According to r2SCAN meta-GGA, BaCo2Ge (No. 194) (P = 1.5 GPa) (remark: doubtful) has a local orbital moment on the most magnetic species of 0.055 μB.